When BaAgIn6 (P4/mmm) is calculated with r²SCAN, the mean density of states in a window of roughly ±0.2 eV centred on EF is 0.275 states/eV per atom.
When Mg4Rh2IrAu intermetallic (R-3m, no. 166) is calculated with mBEEF, the mean density of states in a window of roughly ±0.2 eV centred on EF is 0.363 states/eV per atom.